First-principles data

Q: What does r2SCAN with HSE06 band edges give for Cd vacancy in Cd2GeSiP4 (I-4) (site 2c at 0 0.5 0.25, in the growth that favours it most) (remark: further charges may be stable)?
A: The formation energy (charge +4, Fermi level at VBM) is 1.88 eV, the formation energy (charge +3, Fermi level at VBM) is 1.92 eV, the formation energy (charge +2, Fermi level at VBM) is 1.95 eV, the formation energy (charge +1, Fermi level at VBM) is 2.54 eV, the formation energy (charge 0, Fermi level at VBM) is 2.81 eV and the formation energy (charge -1, Fermi level at VBM) is 3.13 eV.

Task: estimate the r2SCAN+rVV10 result for C10H4ClNO2S2 (Pnma).
Answer: Vzz(N) -8.81 ×10²¹ V/m², EFG asymmetry (N) 0.01, N quadrupolar coupling constant CQ (absolute value) 4.36 MHz, N NQR frequency ν_NQR (highest line) 3.27 MHz, Vzz(Cl) 6.51 ×10²¹ V/m² and EFG asymmetry (Cl) 0.54

Q: What does r²SCAN give for As on N's site next to Cd on Ga's site in wurtzite GaN (P63mc) (remark: As_N–Cd_Ga can rearrange into a lower defect)?
A: The ε(+/0) − Ev is 0.17 eV and the ε(0/-) − Ev is 1.09 eV.

Q: What does MACE-MPA-0 (machine-learned potential) give for Mo₂WTaC₄ (P3m1, no. 156)?
A: The cell volume per atom is 11 Å^3/atom.

Q: What does r²SCAN give for SnMgCaO₄ (Imma, no. 74)?
A: The averaged Ca self-IFC is 181 N/m, the averaged Mg self-IFC is 142 N/m, the averaged Sn self-IFC is 422 N/m and the averaged O self-IFC is 192 N/m.

Q: What does r²SCAN give for SnHf₄AsN₂ (P6̄m2, no. 187)?
A: The ρλ figure of merit along the worst transport axis is 43.3 ×10⁻¹⁶ Ω m².

Task: estimate the HSE06 result for In migration by the interstitial mechanism in HfO2 (polar orthorhombic, charge +1) (remark: this method missed its lab check).
Answer: ΔEm ([0 0 1] direction) 1.36 eV

Task: estimate the r²SCAN result for IrW₃B₃ (Cmcm, no. 63).
Answer: bare conduction-electron plasma energy Ep 4.02 eV, smallest eigenvalue of the unscreened plasma frequency tensor 3.63 eV, quasi-static Q_LSPR (−ε1/ε2) at 633 nm 0.03, solar-weighted absorptance of an optically thick sample 37 %, visible light transmittance of a 10 nm film 16 % and width of the hyperbolic region 0.00 eV

Task: estimate the HSE06 result for NiCo₄TiHf₄CaSb₆ (P3m1, no. 156) (remark: without spin-orbit coupling).
Answer: calculated bandgap 0.1 eV

Q: What does r²SCAN give for Ga in place of Si at the interface of NiSi(100) on Si(111) (0.65×10¹⁴ per cm²) (remark: the contact is strongly strained; the reference site may not be converged; an idealized interface; this method failed its lab check)?
A: The segregation energy from bulk Si is -0.90 eV and the interfacial segregation energy relative to bulk NiSi is -0.40 eV.

Q: What does r2SCAN+rVV10 give for V₂Ti₂C₃ (R3̄m, no. 166)?
A: The surface energy weighted by Wulff facet area fractions is 2.53 J m-2, the area fraction of the dominant facet family in the Wulff shape is 63 %, the flatness of the equilibrium crystal habit is 1, the elongation ratio of the Wulff shape is 1.01, the Wulff crystal sphericity is 0.89 and the formation energy of a 5 nm nanoparticle is -0.604 eV atom⁻¹.

Task: estimate the r²SCAN result for InRhMg₂ (P6₃/mmc, no. 194).
Answer: ⟨q_Bader⟩(Mg) 1.49 e, ⟨q_Bader⟩(Rh) -2.70 e and ⟨q_Bader⟩(In) -0.28 e

Q: What does WC give for a neutral Au vacancy (VAu) in AgAuK₂O₄ (Amm2, no. 38) (32-atom cell, from the pure elements) (remark: doubtful: it includes the strain energy of another functional's geometry)?
A: The formation energy is 4.0 eV.

Q: What does rev-vdW-DF2 give for an ultrathin sheet of CuCN₂ (Cmcm, no. 63) (2 layers) (remark: doubtful)?
A: The cleavage energy is 0.4 J m-2.

Q: What does HSE06 give for a neutral S vacancy (VS) (next to 1 Ti and 2 Zr) in a sheet of ordered Zr₀.₇₅Ti₀.₂₅S₂ (36-atom cell) (remark: doubtful: a hybrid seldom loses a moment, so this one has probably kept a false state from its start)?
A: The calculated widest gap in the density of states around EF is 1.289 eV, the calculated energy gap between occupied and unoccupied states is 1.289 eV, the net spin magnetization integrated over the cell is 0.000 μ_B and the maximum local spin moment is 0.719 μ_B.

Task: estimate the rVV10 result for Ga4Te3Se (P3m1).
Answer: wavenumber of the lowest-lying optical phonon at the Brillouin zone centre (negative if imaginary) 16.84 1/cm

Task: estimate the r2SCAN+U+rVV10 result for Na₂Co(H₂P₂O₇)₂·4H₂O (P2₁/m, no. 11).
Answer: per-atom electron population of the occupied Co(3d) states 7.2, cobalt 3d band centre (filled states only, valence band top at zero) -1.93 eV, per-atom electron population of the occupied H(1s) states 0.4, hydrogen 1s band centre (filled states only, valence band top at zero) -7.59 eV, per-atom electron population of the occupied P(3p) states 1.1 and phosphorus 3p band centre (filled states only, valence band top at zero) -6.25 eV

Task: estimate the r²SCAN result for YCuZn (C2/m).
Answer: L* (CIELAB colour) 80, colour parameter a* 2, yellowness (b*) 12 and chroma in the CIE L*a*b* colour space 12

Task: estimate the r2SCAN+U result for Ca2CrRuO6 (P21/c).
Answer: elastic modulus c11 291 GPa, elastic modulus c12 148 GPa, elastic modulus c13 109 GPa, elastic modulus c22 298 GPa, elastic modulus c23 108 GPa and elastic modulus c33 343 GPa

Task: estimate the r²SCAN result for Ta5Nb4Rh (P4/mmm).
Answer: tantalum 5d density of states at the Fermi energy per eV per tantalum atom 0.90, niobium 4d density of states at the Fermi energy per eV per niobium atom 1.06 and rhodium 4d density of states at the Fermi energy per eV per rhodium atom 0.50

Task: estimate the r²SCAN result for CoCr₃B₂ (Fmm2, no. 42) (no spin).
Answer: mass per unit volume 7.30 g/cm3, cohesive energy (E_coh) 4.78 eV atom⁻¹ and N(EF) 0.491 per eV per atom

Q: What does r2SCAN+rVV10 give for CmTeCl (P4/nmm, no. 129)?
A: The rms displacement of Cm along c at 298 K is 0.088 Å, the RMS atomic displacement of curium in a direction normal to [001] at 298 K is 0.088 Å, the u_rms,∥c(Te, 298 K) is 0.083 Å, the r.m.s. amplitude of thermal vibration of Te transverse to the c-axis at T = 298 K is 0.090 Å, the u_rms,∥c(Cl, 298 K) is 0.100 Å and the r.m.s. amplitude of thermal vibration of Cl transverse to the c-axis at T = 298 K is 0.094 Å.

Task: estimate the r2SCAN+U result for Ti₆BaO₁₁ (Cmc2₁, no. 36).
Answer: ⟨q_Bader⟩(Ba) 1.66 e, ⟨q_Bader⟩(Ti) 2.13 e and ⟨q_Bader⟩(O) -1.31 e

Task: estimate the r2SCAN+U result for PtCoSr₂O₆ (P2₁/c, no. 14).
Answer: Vzz(Sr) 4.50 ×10²¹ V/m², EFG asymmetry (Sr) 0.64, Sr quadrupolar coupling constant CQ (absolute value) 33.2 MHz, Sr NQR frequency ν_NQR (highest line) 5.34 MHz, Vzz(Co) 14.5 ×10²¹ V/m² and EFG asymmetry (Co) 0.10

Q: What does r2SCAN+rVV10 give for Mg₃Cs₂S₄ (Ibam, no. 72)?
A: The mean Cs Bader volume is 36.5 Å3, the mean Mg Bader volume is 6.2 Å3 and the mean S Bader volume is 39.1 Å3.

Task: estimate the r²SCAN result for AgYCa₂ (P4mm, no. 99).
Answer: electronic DOS at the Fermi energy 0.60 per eV per atom

Q: What does r²SCAN give for RbHgAlSe3 (P21/c)?
A: The enthalpy of formation is -1.0 eV atom⁻¹.

Task: estimate the HSE06+SOC result for electrons in Ag2HgGeSe3S (Cm).
Answer: 900 K Seebeck coefficient when doped to 1e+18 carriers per cubic centimeter -376 μV K⁻¹, 900 K Seebeck coefficient when doped to 1e+19 carriers per cubic centimeter -201 μV K⁻¹ and 900 K Seebeck coefficient when doped to 1e+20 carriers per cubic centimeter -81 μV K⁻¹

Q: What does a fit to the RPA's screening (on r2SCAN's bands) give for Al₃Mg₃N₅ (P1, no. 1)?
A: The screening parameter μ is 1.33 Å⁻¹.

Q: What does HSE06 give for C₆H₁₀N₄O₈S₂Zn (P1̄, no. 2)?
A: The high-frequency relative permittivity is 2.58, the index of refraction (n) is 1.61, the birefringence is 0.154, the R (below Eg) is 0.054 and the clamped-ion polarisability is 24.8 Å³ per formula unit.

Q: What does r²SCAN give for GaMnCr₄ (C2/m, no. 12)?
A: The plasma energy is 2.49 eV, the root-mean-square Fermi velocity is 2.01 ×10⁵ m/s, the ρ·λ is 17.7 ×10⁻¹⁶ Ω m², the smallest intraband plasma frequency is 2.09 eV, the largest intraband plasma frequency is 3.07 eV and the ρλ along the most favorable axis is 13.3 ×10⁻¹⁶ Ω m².

Task: estimate the r2SCAN+rVV10 result for NbSrCsSe₄ (P2₁/m, no. 11).
Answer: effective mass of holes in the b direction 0.47 mₑ, hole effective mass mh* at 5° from [100] 2.2 mₑ and mh at 5° to the (001) plane normal 18 mₑ